{"formula": "InYSb2S8", "sg": "No. 12", "xc": "r²SCANh", "remark": "doubtful: it includes the strain energy of another functional's geometry", "mixing energy relative to InSbS4 and YSbS4 in the P2/m structure [meV per atom]": 10.79}